BaV2O5 (space group Pmmn) by r2SCAN+U → calculated band gap 1.72 eV
NbMo3S4Se4 (space group P-6m2) by HSE06+D3(BJ) → calculated band gap 0.00 eV
SrMgGe(001) surface (space group Pnma), 4.2 Å film by HISS → calculated band gap 0.66 eV
Li6Mg3Tl (space group P21/m) by r²SCAN → calculated band gap 0.00 eV
CsRbCa2As2 (space group P4mm) by r2SCAN+SOC → calculated band gap 1.77 eV
Mg2HfZrN4 (space group P2/m) by HSE → calculated band gap 2.10 eV
AgAuSn2Se4 (space group Fmm2) by HSE → calculated band gap 0.00 eV
In2O3 (space group Pbcn), +4.5% biaxial strain in the (001) plane, other dimensions held by PBE0 → calculated band gap 2.50 eV [measured: unstrained In2O3 (phase not stated): optical gap = 3.7 eV (direct)]
La2ZrS5 (space group Pnma), on the r2SCAN structure by G₀W₀@PBE → calculated band gap 2.18 eV
TlTaOI4 (space group C2) by HSE → calculated band gap 1.30 eV
Ta2HfSiC4 (space group P3m1) by r2SCAN+rVV10 → calculated band gap 0.00 eV
Na5TcO6 (space group C2/m) by HSE → calculated band gap 2.75 eV
InMoO4F (space group C2/m), +3% uniaxial strain along [001], other dimensions held by HSE → calculated band gap 5.44 eV
ScRhTe (space group F-43m) by r2SCAN0 → calculated band gap 1.86 eV
Fr2TlGaF6 (space group Fm-3m) by HSE → calculated band gap 6.19 eV
LaYIr2AlGa2 (space group Cm), 1 + 1 superlattice by HSE12s → calculated band gap 0.00 eV
Rh2Pd13 (space group P-1) by r²SCAN → calculated band gap 0.00 eV
ZrPtCuAl (space group F-43m) by r²SCAN → calculated band gap 0.00 eV
Ag(HF2)2F2 (space group C2/m) by HSE → calculated band gap 2.63 eV
LiCuGa2Te4 (space group I-4) by HSE → calculated band gap 1.81 eV
Rb2KTlCl6 (space group P21/c) by r2SCAN+rVV10 → calculated band gap 3.06 eV
Zr2Pt2Se5Te3 (space group P3m1) by HSE06+D3(BJ) → calculated band gap 0.00 eV
InAlSe3 (space group R3m), sheet, 1 layer by HSEsol → calculated band gap 1.62 eV
HfAu3 (space group I4/mmm) by r2SCAN+SOC → calculated band gap 0.00 eV